Computed values

Formula	Symmetry	System	Method	Result
RuP3	P-1	evaluated at temperature T = 300 K	r2SCAN	phonon frequency below which 50% of the heat is carried 96 1/cm; phonon frequency below which 90% of the heat is carried 180 1/cm
IrCo2Al4	R-3m	(0001) surface, 6.5 Å film	r2SCAN	mean nearest-neighbour distance 2.449 Å; slab thickness between the outermost nuclei 4.970 Å; separation of the closest pair of atoms 2.421 Å
ZnSn(SO4)2	R-3	-	r²SCAN shifted to the HSE06 gap	n_⊥c (λ = 589 nm) 1.89; refractive index for 589 nm light polarised parallel to the c-axis 1.86
IrP3O9	Cc	-	r2SCAN	single-crystal elastic constant C46 14.0 GPa